1. cubic ZnS (100) on top of tetragonal AgTcO4 (001): r2SCAN+rVV10 with HSE06 band edges valence offset (film less substrate) 1.36 eV, conduction offset (film less substrate) 2.25 eV
2. Ag2O3 [Fdd2, #43], Tm substitutional on Ag, in equilibrium with the phases into which the crystal would decompose: r2SCAN with HSE06 band edges formation energy with Fermi level at valence band top (charge +2) -1.06 eV, formation energy with Fermi level at valence band top (charge +1) -0.32 eV, formation energy with Fermi level at valence band top (charge 0) 0.64 eV
3. MgV2O5 [Cmcm, #63]: r2SCAN+U vibrational free energy (50 K) 76 meV/atom, vibrational free energy (100 K) 75 meV/atom, vibrational free energy (200 K) 68 meV/atom, vibrational free energy (298 K) 53 meV/atom, vibrational free energy (600 K) -24 meV/atom, vibrational free energy (1000 K) -181 meV/atom
4. TlLu7Ge4O20 [P1, #1]: HSE06 hybrid DFT calculated band gap 3.9 eV
5. Sc2RhAg [P4/mmm]: r2SCAN meta-GGA nearest neighbours (Sc–Ag) 2.87 Å, nearest neighbours (Sc–Rh) 2.87 Å
6. Ta4ZnC2P [P-6m2]: r2SCAN meta-GGA elastic constant (C11) 383 GPa, elastic constant (C12) 108 GPa, elastic constant (C13) 138 GPa, elastic constant (C33) 331 GPa, elastic constant (C44) 156 GPa
7. RuIr5 [Cmmm, #65]: MACE-MPA-0 (machine-learned potential) volume 14 Å³ per atom
8. Fe13Ge3 [Pm-3m]: OFR2 largest atomic moment 2.52 μB, magnetisation 1.76 T, size of the spin polarisation at Fermi level 35 %, lead of parallel spins over the best other order 56 meV per magnetic atom